First-principles data

Compound	Space group	Method	Result	measured
Ru2RhAg	Pmmm	PET-OMAD-S (machine-learned potential)	lowest optical phonon at the zone centre (negative if imaginary) 117.2 cm⁻¹; mean linear thermal expansion coefficient at 300 K 8.333 10⁻⁶/K; mean Grüneisen parameter at 300 K 1.788; heat capacity at constant pressure at 300 K 95.68 J/(mol K); entropy at 298.15 K 130.36 J/(mol K)	-
BaWO4	I4_1/amd	GGA-PBEsol	lowest optical phonon at the zone centre (negative if imaginary) 56.99 cm⁻¹; mean Grüneisen parameter at 300 K 0.446; heat capacity at constant pressure at 300 K 117.54 J/(mol K); entropy at 298.15 K 164.88 J/(mol K)	BaWO4 (I41/a): heat capacity = 133.8 J/(mol K) (298 K), standard entropy = 154.1 J/(mol K) (298 K)
K3Cu3As2	R-3m	GGA-PBEsol	lowest optical phonon at the zone centre (negative if imaginary) 67.56 cm⁻¹; mean linear thermal expansion coefficient at 300 K 30.80 10⁻⁶/K; thermal expansion coefficient across the c axis at 300 K 41.94 10⁻⁶/K; thermal expansion coefficient along the c axis at 300 K 8.530 10⁻⁶/K; mean Grüneisen parameter at 300 K 1.508; heat capacity at constant pressure at 300 K 200.16 J/(mol K)	-
AgInTe2	P-4m2	GGA-PBEsol	lowest optical phonon at the zone centre (negative if imaginary) 32.04 cm⁻¹; mean linear thermal expansion coefficient at 300 K 5.174 10⁻⁶/K; mean Grüneisen parameter at 300 K 0.566; heat capacity at constant pressure at 300 K 97.56 J/(mol K); entropy at 298.15 K 189.40 J/(mol K)	AgInTe2 (I-42d): linear thermal expansion coefficient = 5.5 10⁻⁶/K
ordered Sn0.2Si0.8	C2/m	r²SCAN	lowest optical phonon at the zone centre (negative if imaginary) 69.36 cm⁻¹; mean linear thermal expansion coefficient at 300 K 3.152 10⁻⁶/K; mean Grüneisen parameter at 300 K 0.507; heat capacity at constant pressure at 300 K 20.86 J/(mol K); entropy at 298.15 K 23.54 J/(mol K)	-
YVB4	P6/mmm	GGA-PBEsol	lowest optical phonon at the zone centre (negative if imaginary) 220.0 cm⁻¹; mean linear thermal expansion coefficient at 300 K 5.463 10⁻⁶/K; thermal expansion coefficient across the c axis at 300 K 4.486 10⁻⁶/K; thermal expansion coefficient along the c axis at 300 K 7.419 10⁻⁶/K; mean Grüneisen parameter at 300 K 1.306; heat capacity at constant pressure at 300 K 96.84 J/(mol K)	-
famatinite-type In0.75Ga0.25As	-	r²SCAN	lowest optical phonon at the zone centre (negative if imaginary) 58.45 cm⁻¹; mean linear thermal expansion coefficient at 300 K 5.236 10⁻⁶/K; mean Grüneisen parameter at 300 K 0.655; heat capacity at constant pressure at 300 K 47.40 J/(mol K); entropy at 298.15 K 74.02 J/(mol K)	-
MgCd3Se2Te2	Cmm2	GGA-PBEsol	lowest optical phonon at the zone centre (negative if imaginary) 36.12 cm⁻¹; mean linear thermal expansion coefficient at 300 K 3.358 10⁻⁶/K; mean Grüneisen parameter at 300 K 0.348; heat capacity at constant pressure at 300 K 192.08 J/(mol K); entropy at 298.15 K 347.28 J/(mol K)	-